Computed values

When Co4Pd3Pt [No. 160] is calculated with MACE-MPA-0 (machine-learned potential), the lowest optical phonon at the zone centre (negative if imaginary) is 39.40 cm⁻¹.
When O8P2SrTi [No. 147] is calculated with r2SCAN meta-GGA, the lowest optical phonon at the zone centre (negative if imaginary) is 69.18 cm⁻¹.
When CuNTi3 [No. 194] is calculated with DFT (PBEsol), the lowest optical phonon at the zone centre (negative if imaginary) is 23.50 cm⁻¹.
When BaCaO2 [No. 123] is calculated with HSE12, the lowest optical phonon at the zone centre (negative if imaginary) is -182.6 cm⁻¹.
When Sc2ZrN3 [Immm] (-0.5% uniaxial strain along [010]) is calculated with DFT (PBEsol), the lowest optical phonon at the zone centre (negative if imaginary) is 218.2 cm⁻¹.
We ran PET-OMAD-S (machine-learned potential) on Mg3Sc3CuGe2 [P-62m] and found that its lowest optical phonon at the zone centre (negative if imaginary) is 134.6 cm⁻¹.
We ran r2SCAN meta-GGA on BaTiMnSb2O [Pmmm] and found that its lowest optical phonon at the zone centre (negative if imaginary) is 74.03 cm⁻¹.
When B4ScTi [No. 71] is calculated with SevenNet-l3i5 (machine-learned potential), the lowest optical phonon at the zone centre (negative if imaginary) is 235.4 cm⁻¹.
When VTaMoRu [P4mm] is calculated with SevenNet-l3i5 (machine-learned potential), the lowest optical phonon at the zone centre (negative if imaginary) is 98.70 cm⁻¹.
When Cd4HgSSe4 [No. 160] (under biaxial strain of -0.8% in the (0001) plane) is calculated with Stillinger-Weber (force field), the lowest optical phonon at the zone centre (negative if imaginary) is 36.71 cm⁻¹.
When BaSrSbCl [R3m] is calculated with PET-MAD-S 1.6 (machine-learned potential), the lowest optical phonon at the zone centre (negative if imaginary) is 68.40 cm⁻¹.
We ran GFN1-xTB (tight binding) on Si [Ia-3] (at 6 GPa) and found that its lowest optical phonon at the zone centre (negative if imaginary) is 129.5 cm⁻¹.
We ran MACE-MPA-0 (machine-learned potential) on AlAsO4 [No. 65] and found that its lowest optical phonon at the zone centre (negative if imaginary) is 172.5 cm⁻¹.
When Si2Ti2V [No. 127] (+1% uniaxial deformation along [110]) is calculated with HSE06 hybrid DFT, the lowest optical phonon at the zone centre (negative if imaginary) is 140.4 cm⁻¹.
We ran PET-MAD-S 1.6 (machine-learned potential) on AgF6Ti [No. 225] and found that its lowest optical phonon at the zone centre (negative if imaginary) is -64.31 cm⁻¹.
When Ba2I2Te [No. 166] is calculated with rVV10, the lowest optical phonon at the zone centre (negative if imaginary) is 41.50 cm⁻¹.